Computed values

r²SCAN+D4 predicts that Nb$_2$I$_7$Br [Cc] has a volume of the conventional unit cell of 1460 Å³, a number of atoms in the cell of 40 and a volume per atom of 36.50 Å³. PET-OMat-S (machine-learned potential) gives CuMoZrHf [F-43m] a volume of the conventional unit cell of 285.5 Å³ and a number of formula units Z of 4.